1. triclinic Ca3Co4HgO32P8Sr4 (P1): r2SCAN+U unit cell volume (52 atoms) 656.8 Å³
2. hexagonal BiGeISe2 (P6_3mc): r2SCAN+D4 cell volume V 298.0 Å³, number of atoms in the cell 10
3. monoclinic MoS6W (P2_1): DFT (PBEsol) cell volume V 391.2 Å³, number of formula units Z 2
4. cubic Pt (platinum) (Fm-3m): r2SCAN meta-GGA unit cell volume (4 atoms) 61.32 Å³
5. tetragonal FeNiZr4 (I422): EAM (force field) (remark: doubtful: it relaxed to a cell whose proportions differ from the given one's by over 8%) unit-cell volume (12 atoms) 215.1 Å³
6. monoclinic AuFeO6Sr2 (C2/m): r2SCAN+U unit-cell volume 246.4 Å³, number of formula units Z 2
7. PbMgSeTe (P3m1): PET-OMat-S (machine-learned potential) volume of the unit cell 150.3 Å³, number of formula units Z 1
8. antiperovskite InNSc3 (Pm-3m): r2SCAN meta-GGA unit-cell volume (Z = 1) 88.48 Å³
9. tetragonal Co4InPd5 (P4/mmm): DFT (PBEsol) conventional cell volume (10 atoms) 135.9 Å³
10. cubic perovskite strontium hafnium oxide: DFT (PBE) unit cell volume (5 atoms) 70.86 Å³
11. monoclinic CoFe3Ir4Zr4 (P2/m): r2SCAN meta-GGA unit-cell volume (12 atoms) 189.9 Å³
12. monoclinic BaCI (P2_1/c): rev-vdW-DF2 unit cell volume 431.4 Å³, number of atoms in the cell 12
13. monoclinic CoRh3Zr4 (Pm): DFT (PBEsol) unit cell volume 137.4 Å³, number of atoms in the cell 8
14. Sc2SSe2 (C2/m): r2SCAN+D3(BJ) cell volume V (Z = 4) 452.6 Å³
15. monoclinic HfLuNbO6 (P2_1): r2SCAN meta-GGA cell volume (Z = 2) 203.0 Å³
16. TiAl3O6 (R3): MACE-MPA-0 (machine-learned potential) unit cell volume (hexagonal axes) 275.1 Å³, number of atoms in the cell 30, volume per atom 9.170 Å³
17. monoclinic CuMnSe3Sr (P2_1/m): r2SCAN meta-GGA cell volume 272.4 Å³, number of formula units Z 2
18. monoclinic Li3YI6 (lithium yttrium iodide) (C2): r2SCAN+rVV10 volume of the unit cell 657.2 Å³, number of atoms in the cell 20, volume per atom 32.86 Å³
19. orthorhombic CaInLaZn (Imm2): HSE12s unit-cell volume 228.7 Å³, number of atoms in the cell 8
20. orthorhombic Ba3Ga8Pd3 (Immm): r2SCAN meta-GGA unit cell volume 632.0 Å³, number of formula units Z 2
21. monoclinic CuF8MgSr (Cm): SevenNet-l3i5 (machine-learned potential) cell volume 311.7 Å³, number of formula units Z 2
22. orthorhombic Ag3LiO6Si2 (Pca2_1): r2SCAN+rVV10 volume of the unit cell (Z = 4) 588.5 Å³, volume per atom 12.26 Å³
23. orthorhombic AcBiO2Te (Cmcm): r2SCAN+rVV10 volume of the unit cell (20 atoms) 445.6 Å³, volume per atom 22.28 Å³
24. orthorhombic Au2CdHfSe2Te2 (Fmm2): r2SCAN meta-GGA unit cell volume (32 atoms) 955.1 Å³